Simulation summary

Crystal	Space group	Theory	Result	measured
TiP-type HfP	-	r²SCAN	rigidity modulus 90.4 GPa; Young modulus 227 GPa; Poisson's ratio σ 0.25; ρ 9.68 g/cm^3; bulk modulus 152 GPa; universal anisotropy index A^U 0.68	density = 9.78 g/cm³ (X-ray)
PtSrBaGe	R3m	r2SCAN+rVV10	rigidity modulus 8.9 GPa; Young modulus 23.6 GPa; Poisson's ratio σ 0.33; ρ 5.74 g/cm^3; bulk modulus 19.9 GPa; universal anisotropy index A^U 6.3	-
CoYC	P4_2/mmc	r²SCAN	rigidity modulus 68.3 GPa; Young modulus 175 GPa; Poisson's ratio σ 0.28; ρ 5.79 g/cm^3; bulk modulus 134 GPa; universal anisotropy index A^U 1.3	-
NiTa2Se7	C2/m	r2SCAN+rVV10	rigidity modulus 23.8 GPa; Young modulus 59.3 GPa; Poisson's ratio σ 0.25; ρ 7.48 g/cm^3; bulk modulus 32.5 GPa; universal anisotropy index A^U 3.5	-
Sr2Co(SeO3)2Cl2	P21/c	r2SCAN+U	rigidity modulus 27.8 GPa; Young modulus 72.1 GPa; Poisson's ratio σ 0.30; ρ 4.35 g/cm^3; bulk modulus 58.2 GPa; universal anisotropy index A^U 0.69	-
Ni3MgB	Pm-3m	r²SCAN	rigidity modulus 58 GPa	-
Al2Se3O12	R-3	r²SCAN	rigidity modulus 42.5 GPa; Young modulus 103 GPa; Poisson's ratio σ 0.22; ρ 3.61 g/cm^3; bulk modulus 60.9 GPa; universal anisotropy index A^U 0.26	density = 3.62 g/cm³ (rhombohedral, powder, X-ray density)
PtMgLa4	F-43m	r²SCAN	rigidity modulus 18.3 GPa; Young modulus 48.2 GPa; Poisson's ratio σ 0.32; ρ 6.70 g/cm^3; bulk modulus 44.4 GPa; universal anisotropy index A^U 0.04	-
TaNb	Cmmm	r²SCAN	rigidity modulus 49.2 GPa; Young modulus 136 GPa; Poisson's ratio σ 0.38; ρ 12.6 g/cm^3; bulk modulus 189 GPa; universal anisotropy index A^U 0.08	-
Ga4Ni3Li	Im-3m	r²SCAN	rigidity modulus 53 GPa; Young modulus 141 GPa	-
Ga13As5O32	P-1	r2SCAN+rVV10	rigidity modulus 94 GPa; Young modulus 242 GPa	-
WB2S4	P3m1	r2SCAN+rVV10	rigidity modulus 44 GPa; Young modulus 107 GPa	-
cervantite (SbO2)	-	r²SCAN	rigidity modulus 73 GPa; Young modulus 178 GPa	-
CdZnAs2	Pca21	r2SCAN+rVV10	rigidity modulus 28 GPa; Young modulus 73 GPa	-
Zn3RuY4	Pmmm	r²SCAN	rigidity modulus 37.4 GPa; Young modulus 96.1 GPa; Poisson's ratio σ 0.28; ρ 6.22 g/cm^3; bulk modulus 74.0 GPa; universal anisotropy index A^U 0.56	-
WTaCN	Pmm2	r²SCAN	rigidity modulus 273 GPa; Young modulus 661 GPa	-
Mg2AsN3	Cmc2_1	r²SCAN	rigidity modulus 77.3 GPa; Young modulus 196 GPa; Poisson's ratio σ 0.27; ρ 3.83 g/cm^3; bulk modulus 140 GPa; universal anisotropy index A^U 0.20	-
orthorhombic Mn2B	Fddd	r²SCAN	rigidity modulus 181 GPa; Young modulus 428 GPa	-
SiC	P2_1	r²SCAN	rigidity modulus 191 GPa; Young modulus 445 GPa	SiC (phase not stated): shear modulus = 187 GPa (ceramic); SiC (α, P63mc): Young's modulus = 390 GPa (ceramic, sintered)
TmAl2	Fd-3m	r²SCAN	rigidity modulus 70.7 GPa; Young modulus 168 GPa; Poisson's ratio σ 0.19; ρ 6.35 g/cm^3; bulk modulus 89.9 GPa; universal anisotropy index A^U 0.05	density = 6.286 g/cm³ (X-ray density)
Mo2WBi8TeO24	P2_1	r²SCAN	rigidity modulus 51 GPa; Young modulus 116 GPa	-
C22H36MnN6O12	P-1	r2SCAN+rVV10	rigidity modulus 8.0 GPa; Young modulus 20.8 GPa; Poisson's ratio σ 0.30; ρ 1.60 g/cm^3; bulk modulus 15.8 GPa; universal anisotropy index A^U 2.7	-
ZnAuRh	P6_3/mmc	r²SCAN	rigidity modulus 37.7 GPa; Young modulus 105 GPa; Poisson's ratio σ 0.40; ρ 13.6 g/cm^3; bulk modulus 173 GPa; universal anisotropy index A^U 1.2	-
C16H20Cl2NiO10	P-1	r2SCAN+rVV10	rigidity modulus 6.7 GPa; Young modulus 17.6 GPa; Poisson's ratio σ 0.31; ρ 1.75 g/cm^3; bulk modulus 13.4 GPa; universal anisotropy index A^U 5.7	-